At the r2SCAN level, 2H-WSe2 shows a rms displacement along one axis (Se, 0 K) of 3.6 pm, a rms displacement along one axis (Se, 300 K) of 7.3 pm, a rms displacement along one axis (W, 0 K) of 2.7 pm and a rms displacement along one axis (W, 300 K) of 6.5 pm. According to r2SCAN+rVV10, orthorhombic RbCu2TaTe4 (Ama2, no. 40) has a volume of 30.9 Å³ per atom. According to HSE06+SOC, hexagonal Zn2In2S5 (P63mc, no. 186) has a undoped conductivity over relaxation time (600 K) of 0.0012 ×10¹⁸ per Ω m s and a undoped conductivity over relaxation time (900 K) of 0.030 ×10¹⁸ per Ω m s. At the r2SCAN level, a (100)-oriented surface of tetragonal NbSe4 (P4/mcc, no. 124) shows a surface energy of 0.12 J/m².